{"compound": "orthorhombic Al9La3Zn2", "space_group": "Immm", "method": "DFT-r2SCAN", "Bader volume averaged over La sites [Å3]": 23.1, "Bader volume averaged over Zn sites [Å3]": 20.8, "Bader volume averaged over Al sites [Å3]": 19.9}
{"compound": "cubic AgInPdPt", "space_group": "F-43m", "method": "DFT-r2SCAN", "Bader volume averaged over Pd sites [Å3]": 16.8, "Bader volume averaged over Pt sites [Å3]": 19.9, "Bader volume averaged over Ag sites [Å3]": 15.3, "Bader volume averaged over In sites [Å3]": 14.8}